Simulation summary

| compound | space group | functional | remark | result |
|---|---|---|---|---|
| hexagonal Ho$_2$O$_3$ | - | DFT (PBEsol) | not the ground state | unit cell volume (Z = 1) 65.39 Å³ |
| NaCa$_2$SmS$_4$ | Cmmm | r2SCAN meta-GGA | - | volume of the unit cell 373.4 Å³; number of atoms in the cell 16 |
| Li2Sr2PSb | P-6m2 | r2SCAN meta-GGA | - | unit cell volume 151.4 Å³; number of atoms in the cell 6 |
| SrZrPd2 | P4/mmm | HSE06 hybrid DFT | - | conventional cell volume 88.77 Å³; number of formula units Z 1 |
| TiTaRe$_3$ | Fmm2 | PET-MAD-S 1.6 (machine-learned potential) | - | conventional cell volume 309.2 Å³; number of atoms in the cell 20 |
| InPa3O8 | R-3m | r2SCAN+rVV10 | - | unit cell volume (hexagonal axes, 36 atoms) 533.5 Å³ |
| TiTaSi$_4$ | P2/c | DFT (PBE) | - | unit cell volume 173.3 Å³; number of atoms in the cell 12 |
| Ag$_4$SnIn | P4/mmm | AM05 | - | volume of the conventional unit cell 113.0 Å³; number of formula units Z 1 |
| WCrOs | Imma | MS-B86bl | - | cell volume V 166.5 Å³; number of atoms in the cell 12; volume per atom 13.88 Å³ |
| NaCu$_2$AsS$_4$ | Pmn2$_1$ | r2SCAN meta-GGA | - | unit cell volume 324.5 Å³; number of formula units Z 2 |
| Sr$_3$YZn$_4$ | P4/mmm | r2SCAN meta-GGA | - | unit cell volume (Z = 1) 218.9 Å³; volume per atom 27.36 Å³ |
| EuPdH$_3$ | Pm$\bar{3}$m | r2SCAN meta-GGA | - | unit-cell volume 54.40 Å³; number of formula units Z 1 |
| Ta$_3$CoB$_4$ | Pmmm | r2SCAN meta-GGA | - | cell volume V 83.44 Å³; number of formula units Z 1; volume per atom 10.43 Å³ |
| Na2LiAlH6 | Fm-3m | r2SCAN meta-GGA | - | cell volume 385.2 Å³; number of atoms in the cell 40 |
| W2ReO9 | P-3m1 | DFT (PBEsol) | - | cell volume 163.9 Å³; number of formula units Z 1 |
| CrMnPSb | P3m1 | DFT (PBEsol) | - | unit-cell volume 62.51 Å³; number of atoms in the cell 4 |
| AgCu$_2$Sn | P4mm | r2SCAN-L | - | unit cell volume 66.52 Å³; number of formula units Z 1; volume per atom 16.63 Å³ |
| Ag2ZnSiS2Te2 | C2 | HSE06 hybrid DFT | - | cell volume V 402.9 Å³; number of formula units Z 2; volume per atom 25.18 Å³ |
| TiTa2Si5Ge | C2 | r2SCAN meta-GGA | - | volume of the conventional unit cell 261.8 Å³; number of formula units Z 2 |
| Sc$_2$WB$_6$ | P6/mmm | r2SCAN+rVV10 | - | cell volume V (Z = 1) 83.37 Å³ |
| Zn2SnSe4 | P-42m | SOGGA11 | - | cell volume 204.7 Å³; number of formula units Z 1; volume per atom 29.24 Å³ |
| K$_2$SnH$_6$ | P$\bar{3}$m1 | DFT-LDA | - | unit cell volume 114.9 Å³; number of atoms in the cell 9; volume per atom 12.77 Å³ |
| IrGe$_2$ | Pnnm | GAM | - | unit cell volume 107.2 Å³; number of atoms in the cell 6 |
| MgRuP$_2$ | R3m | SevenNet-l3i5 (machine-learned potential) | - | volume of the conventional unit cell (hexagonal axes, Z = 3) 246.7 Å³ |